r2SCAN meta-GGA run on BeZn3Se2STe (No. 8) finished: unit cell volume = 349.2 Å³, number of formula units Z = 2
r2SCAN meta-GGA run on BeAl2O4 (Pnma) finished: unit cell volume (28 atoms) = 227.6 Å³
r2SCAN+D3 run on Mg2GeSe4 (Pnma) finished: unit cell volume = 658.3 Å³, number of atoms in the cell = 28, volume per atom = 23.51 Å³
r2SCAN meta-GGA run on ZnP2O6 (zinc metaphosphate) (No. 5) finished: unit cell volume = 231.1 Å³, number of formula units Z = 2